Computed values

Calculations on NbVO4F2 (P-1) with r2SCAN+rVV10 yield a volume of 11.9 Å³ per atom.
Calculations on Ti4RuPd (P4/mmm) ((001) biaxial strain, ε = -2%) with PET-MAD-S 1.6 (machine-learned potential) yield a volume of 15.5 Å³ per atom.